First-principles data

Within r2SCAN, harmonic, NaAuIn2 (space group Cmcm) is found to have a ratio of the frequencies just above and just below the lowest phonon gap in r2SCAN (1 for a gapless spectrum) of 1.11, a r2SCAN zero-point vibrational energy of 19.4 meV/atom and a lattice vibrational entropy (r2SCAN, T = 298 K) of 179.2 J/(mol K).
Li18ZnNi3Mn4(CO3)8F18 (space group P3) was studied in harmonic phonons (r2SCAN, with PBEsol+U's Born charges), where its lattice vibrational entropy (r2SCAN, T = 298 K) equals 1231 J/(mol K), its harmonic heat capacity CV at 298 K (r2SCAN) equals 1322 J/(mol K), its highest q = 0 phonon frequency from the analytic part of the r2SCAN dynamical matrix equals 1418 cm⁻¹, its largest imaginary phonon frequency (r2SCAN, given as negative, 0 if none) equals 0 cm⁻¹, its lowest optical phonon frequency ω_opt(Γ) in r2SCAN (< 0 if imaginary) equals 31 cm⁻¹ and its mean phonon wavenumber at the r²SCAN level equals 461 cm⁻¹.